First-principles data

Crystal  Method  Remark  Result
R-3m NaHF2(01-12) on Pm-3m BaSnO3(110)  r2SCAN+rVV10 with HSE06 band edges  -  hole barrier from NaHF<sub>2</sub> into BaSnO<sub>3</sub> -3.59 eV; electron barrier from BaSnO<sub>3</sub> into NaHF<sub>2</sub> 3.24 eV
trigonal Rb<sub>2</sub>PtC<sub>2</sub>(10-10)/rhombohedral Al<sub>2</sub>O<sub>3</sub>(11-23) heterointerface, coincidence cell 2  r2SCAN+rVV10 with HSE06 band edges  -  hole barrier from Rb<sub>2</sub>PtC<sub>2</sub> into Al<sub>2</sub>O<sub>3</sub> 2.57 eV; electron barrier from Al<sub>2</sub>O<sub>3</sub> into Rb<sub>2</sub>PtC<sub>2</sub> -4.14 eV
Cmc21 ZrGeTe4(010) on F-43m CdTe(110)  r2SCAN+rVV10 with HSE06 band edges  -  hole barrier from ZrGeTe<sub>4</sub> into CdTe 0.776 eV; electron barrier from CdTe into ZrGeTe<sub>4</sub> 0.123 eV
cubic SrN<sub>2</sub>O<sub>6</sub>(111)/rhombohedral Sb<sub>2</sub>TeSe<sub>2</sub>(0001) heterointerface  r2SCAN+rVV10 with HSE06 band edges  -  hole barrier from SrN<sub>2</sub>O<sub>6</sub> into Sb<sub>2</sub>TeSe<sub>2</sub> -4.39 eV
rock-salt TbN(100)/orthorhombic SrGd<sub>2</sub>O<sub>4</sub>(001) heterointerface  r2SCAN+rVV10 with HSE06 band edges  4f levels left out  hole barrier from TbN into SrGd<sub>2</sub>O<sub>4</sub> 1.80 eV; electron barrier from SrGd<sub>2</sub>O<sub>4</sub> into TbN -2.56 eV
orthorhombic AlTaO<sub>4</sub>(001)/tetragonal MgF<sub>2</sub>(101) heterointerface  r2SCAN+rVV10 with HSE06 band edges  -  hole barrier from AlTaO<sub>4</sub> into MgF<sub>2</sub> 2.46 eV; electron barrier from MgF<sub>2</sub> into AlTaO<sub>4</sub> -2.19 eV
cubic InSb(100)/monoclinic Y<sub>2</sub>SiO<sub>5</sub>(10-1) heterointerface  r2SCAN+rVV10 with HSE06 band edges  -  hole barrier from InSb into Y<sub>2</sub>SiO<sub>5</sub> 4.10 eV; electron barrier from Y<sub>2</sub>SiO<sub>5</sub> into InSb -2.37 eV
P-4m2 CdZnTe2(100) [zincblende (110)] on F-43m CdTe(110)  hybrid DFT (HSE06)  not checked against measurements  hole barrier from CdZnTe<sub>2</sub> into CdTe 0.07 eV; electron barrier from CdTe into CdZnTe<sub>2</sub> 0.31 eV
pyroxene-type BiGaO<sub>3</sub>(100)/orthorhombic Si<sub>2</sub>N<sub>2</sub>O(110) heterointerface  r2SCAN+rVV10 with HSE06 band edges  -  hole barrier from BiGaO<sub>3</sub> into Si<sub>2</sub>N<sub>2</sub>O 0.52 eV; electron barrier from Si<sub>2</sub>N<sub>2</sub>O into BiGaO<sub>3</sub> -3.19 eV
orthorhombic MgGeN<sub>2</sub>(010)/cubic AlP(110) heterointerface  r2SCAN+rVV10 with HSE06 band edges  -  hole barrier from MgGeN<sub>2</sub> into AlP -0.954 eV; electron barrier from AlP into MgGeN<sub>2</sub> 0.946 eV
cubic ZnSe(110)/cubic Ag<sub>2</sub>O(110) heterointerface  r2SCAN+rVV10 with HSE06 band edges  -  hole barrier from ZnSe into Ag<sub>2</sub>O 0.23 eV; electron barrier from Ag<sub>2</sub>O into ZnSe 1.55 eV
cubic In<sub>2</sub>O<sub>3</sub>(110)/monoclinic Ba<sub>3</sub>As<sub>14</sub>(010) heterointerface  r2SCAN+rVV10 with HSE06 band edges  -  hole barrier from In<sub>2</sub>O<sub>3</sub> into Ba<sub>3</sub>As<sub>14</sub> -2.66 eV; electron barrier from Ba<sub>3</sub>As<sub>14</sub> into In<sub>2</sub>O<sub>3</sub> -1.81 eV
Pm-3m KZnF3(100) on Pm-3m SrZrO3(100)  r2SCAN+rVV10 with HSE06 band edges  -  hole barrier from KZnF<sub>3</sub> into SrZrO<sub>3</sub> -2.12 eV; electron barrier from SrZrO<sub>3</sub> into KZnF<sub>3</sub> -0.589 eV
tetragonal Ba<sub>2</sub>HfS<sub>4</sub>(101)/tetragonal InPS<sub>4</sub>(100) heterointerface  r2SCAN+rVV10 with HSE06 band edges  -  hole barrier from Ba<sub>2</sub>HfS<sub>4</sub> into InPS<sub>4</sub> 1.11 eV; electron barrier from InPS<sub>4</sub> into Ba<sub>2</sub>HfS<sub>4</sub> -0.735 eV
half-Heusler LiAlSi(100)/cubic CaSe(100) heterointerface  r2SCAN+rVV10 with HSE06 band edges  -  hole barrier from LiAlSi into CaSe 2.22 eV; electron barrier from CaSe into LiAlSi -0.166 eV
P-31m BaSb2O6(10-12) on Pm-3m SrMnO3(100)  r2SCAN+rVV10 with HSE06 band edges  -  hole barrier from BaSb<sub>2</sub>O<sub>6</sub> into SrMnO<sub>3</sub> -1.44 eV; electron barrier from SrMnO<sub>3</sub> into BaSb<sub>2</sub>O<sub>6</sub> 1.47 eV